ScTa$_{2}$NbC$_{4}$ [No. 10] by r²SCAN => wavelength of the reflectance dip 610 nm, reflectance R(λ$_{dip}$) 31 %
CaLa$_{3}$Rh$_{2}$Si$_{6}$ [No. 191] by r²SCAN => wavelength of the reflectance dip 420 nm, reflectance R(λ$_{dip}$) 42 %